ScAlO3 (C2/m) | PET-OMat-S (machine-learned potential) | unit cell volume (20 atoms): 213.3 Å³
Li<sub>2</sub>CoN (P-3m1) | r2SCAN | unit cell volume (4 atoms): 43.20 Å³
InGa3PSb3 (P3m1) | r2SCAN | unit cell volume: 225.4 Å³ | number of formula units Z: 1 | volume per atom: 28.17 Å³
Rb<sub>2</sub>NaRhI<sub>6</sub> (P-3m1) | r2SCAN | unit cell volume: 423.8 Å³ | number of atoms in the cell: 10